First-principles data

According to EAM (force field), monoclinic CoPtNi₂ [P2/m, #10] has a unit-cell volume (Z = 1) of 46.48 Å³ and a volume per atom of 11.62 Å³.
According to hybrid DFT (HSE06), tetragonal BiScO₄ [I4̄m2, #119] has a cell volume V of 174.1 Å³, a number of formula units Z of 2 and a volume per atom of 14.51 Å³.
According to DFT (PBEsol), Sr2TeSeV4O16 [C2/m] has a volume of the unit cell of 724.5 Å³, a number of atoms in the cell of 48 and a volume per atom of 15.09 Å³.
According to PET-OMat-S (machine-learned potential), Sc3AlInN5 [Imm2] has a unit cell volume (20 atoms) of 225.3 Å³.
According to PET-MAD-S 1.6 (machine-learned potential), orthorhombic Cd₄SeSPo₂ [Ama2, #40] has a conventional cell volume (32 atoms) of 1030 Å³ and a volume per atom of 32.18 Å³.
At the DFT (LDA) level, monoclinic BiVSe₄ [Cm, #8] shows a cell volume V (12 atoms) of 272.7 Å³.
According to HISS+SOC, antiperovskite Sr₃PbO has a unit cell volume of 135.5 Å³ and a number of formula units Z of 1.
At the DFT (r2SCAN) level, Li3USn2S6 [C2/m] shows a unit cell volume of 518.6 Å³, a number of formula units Z of 2 and a volume per atom of 21.61 Å³.
According to DFT (PBEsol), tetragonal CaMgAu₂ [P4/mmm, #123] has a volume of the conventional unit cell of 80.00 Å³, a number of atoms in the cell of 4 and a volume per atom of 20.00 Å³.
According to r2SCAN+rVV10, hexagonal lithium vanadium disulfide (LiVS₂) [P6₃/mmc, #194] has a unit-cell volume (Z = 2) of 119.0 Å³.
According to MACE-MPA-0 (a learned potential that was trained on PBE), at its own relaxed structure and not DFT's, cotunnite-type PbBr2 [Pnma] has a unit cell volume of 483.1 Å³, a number of atoms in the cell of 12 and a volume per atom of 40.26 Å³.
At the SevenNet-l3i5 (machine-learned potential) level, GaAlSb2 [R3m] shows a unit cell volume (hexagonal axes, 12 atoms) of 359.5 Å³.
At the DFT (PBEsol) level, tetragonal Fe₆CoPtNi₂ [P4mm, #99] shows a volume of the unit cell of 115.1 Å³ and a number of atoms in the cell of 10.
According to r2SCAN+rVV10, orthorhombic FeNbTe₄ [Pmn2₁, #31] has a cell volume (24 atoms) of 613.7 Å³.
According to SevenNet-l3i5 (machine-learned potential), trigonal LaSc₂NO₂ [P3̄m1, #164] has a unit cell volume of 79.77 Å³ and a number of atoms in the cell of 6.
According to DFT (PBEsol), CoNb6 [I4/mmm] has a unit cell volume of 229.4 Å³ and a number of formula units Z of 2.